First-principles data

DFT (r2SCAN) gives Y2AsO (space group Pmmn) an As-site V<sub>zz</sub> of 3.16 ×10²¹ V/m², a quadrupole asymmetry parameter for arsenic of 0.69, a modulus of the arsenic nuclear quadrupole coupling e²Qq/h of 23.7 MHz, a highest ν<sub>NQR</sub>(As) of 12.8 MHz, an O-site V<sub>zz</sub> of 0.91 ×10²¹ V/m² and a quadrupole asymmetry parameter for oxygen of 0.12. r²SCAN+rVV10 predicts that K4CeY3Te8 (space group R-3m) has an Y-site V<sub>zz</sub> of 0.42 ×10²¹ V/m² and a quadrupole asymmetry parameter for yttrium of 0.89.